First-principles data

Calculations on orthorhombic TaNaAgLiTe4 [P222, orthorhombic] with PET-OMAD-S (machine-learned potential) yield a volume of the conventional unit cell (8 atoms) of 311.8 Å³ and a volume per atom of 38.97 Å³.